Simulation summary

| Formula | Space group | Functional | Result |
|---|---|---|---|
| Sc₂Pt₄AlGe | Amm2 | r²SCAN | density of states at the Fermi level with spin-orbit coupling 0.28 per eV per atom |
| NiPd3Te2 | Ibam | r²SCAN | density of states at the Fermi level with spin-orbit coupling 0.68 per eV per atom |
| Nb₂VPt | P4₂/mmc | r²SCAN | density of states at the Fermi level with spin-orbit coupling 0.92 per eV per atom; SOC-corrected cohesive energy 6.07 eV atom⁻¹ |
| La₂Rh₃PdSn₂ | P3m1 | r²SCAN | density of states at the Fermi level with spin-orbit coupling 0.51 per eV per atom |
| Pd₆Bi₂Te | Immm | r²SCAN | density of states at the Fermi level with spin-orbit coupling 0.43 per eV per atom |
| LaPd3Bi3 | P63/m | r2SCAN+rVV10 | density of states at the Fermi level with spin-orbit coupling 0.62 per eV per atom |
| La₂Cu₃AuAl₄ | P-4m2 | r²SCAN | density of states at the Fermi level with spin-orbit coupling 0.63 per eV per atom |
| Y₂ZrPt₂ | P4/mbm | r²SCAN | density of states at the Fermi level with spin-orbit coupling 0.95 per eV per atom; SOC-corrected cohesive energy 5.82 eV atom⁻¹ |
| PdPtAuBi | F-43m | r²SCAN | density of states at the Fermi level with spin-orbit coupling 0.53 per eV per atom |
| V5WMo6 | Immm | r²SCAN | density of states at the Fermi level with spin-orbit coupling 0.53 per eV per atom |
| La₂Au₃ZnAl₄ | P-4m2 | r²SCAN | density of states at the Fermi level with spin-orbit coupling 0.45 per eV per atom |
| V₅W₄Mn | P4/mmm | r²SCAN | density of states at the Fermi level with spin-orbit coupling 0.65 per eV per atom; SOC-corrected cohesive energy 5.76 eV atom⁻¹ |
| Ti₄CuSnC₂ | P-6m2 | r²SCAN | density of states at the Fermi level with spin-orbit coupling 0.58 per eV per atom |
| Ni₂SnAs | Pmmn | r²SCAN | density of states at the Fermi level with spin-orbit coupling 0.62 per eV per atom |
| Ca2UHfN4 | P2/m | r²SCAN | density of states at the Fermi level with spin-orbit coupling 0.33 per eV per atom |
| Ca₄PtN | C2/c | r²SCAN | density of states at the Fermi level with spin-orbit coupling 0.40 per eV per atom; SOC-corrected cohesive energy 3.79 eV atom⁻¹ |
| MgHfNi₄ | F-43m | r²SCAN | density of states at the Fermi level with spin-orbit coupling 0.66 per eV per atom; SOC-corrected cohesive energy 4.71 eV atom⁻¹ |
| marcasite-type MnSb₂ | Pnnm | r²SCAN | density of states at the Fermi level with spin-orbit coupling 0.36 per eV per atom |
| Ir₂TiAl | I4/mmm | r²SCAN | density of states at the Fermi level with spin-orbit coupling 0.23 per eV per atom; SOC-corrected cohesive energy 6.31 eV atom⁻¹ |
| IrZn | P-6m2 | r²SCAN | density of states at the Fermi level with spin-orbit coupling 0.46 per eV per atom; SOC-corrected cohesive energy 4.15 eV atom⁻¹ |
| CaAgSn₂S₄ | P2/m | r²SCAN | density of states at the Fermi level with spin-orbit coupling 0.23 per eV per atom |
| Ba8SrAu4 | C2/m | r²SCAN | density of states at the Fermi level with spin-orbit coupling 0.76 per eV per atom |
| Ca₂AuSn | Fm-3m | r²SCAN | density of states at the Fermi level with spin-orbit coupling 0.49 per eV per atom |
| SnIrS₃ | P2₁/m | r2SCAN+rVV10 | density of states at the Fermi level with spin-orbit coupling 0.29 per eV per atom |